Within DFT (PBEsol), rock-salt InP [Fm-3m, no. 225] (uniaxial [110] strain of +0.8%) is found to have a N(E) within ~0.2 eV of E_F of 0.527 states/eV per atom, an average Fermi velocity of 7.514 10⁵ m/s, a strain energy of 0.411 meV/atom and a uniaxial stress (+ tensile, − compressive) of 0.788 GPa.
CoRuCuAl2 [P4mm, no. 99] (under +3.6% shear between [001] and [100]) was studied in WC, where its N(E) within ~0.2 eV of E_F equals 0.711 states/eV per atom.
Within DFT (PBEsol), Cr8Pt [I4/mmm, no. 139] is found to have a N(E) within ~0.2 eV of E_F of 1.084 states/eV per atom, a Hill-averaged shear modulus G_H of 93.79 GPa, an E_Hill of 252.5 GPa, an elastic constant C11 of 388.2 GPa, an elastic constant C12 of 219.8 GPa and an elastic constant C13 of 207.1 GPa.
MnIrCoGe [F-43m] was studied in HSE06 hybrid DFT, where its N(E) within ~0.2 eV of E_F equals 0.242 states/eV per atom, its near-E_F spin polarization equals 41.07 %, its Hill-averaged shear modulus G_H equals 75.39 GPa, its E_Hill equals 198.6 GPa, its elastic constant C11 equals 240.7 GPa and its elastic constant C12 equals 150.6 GPa.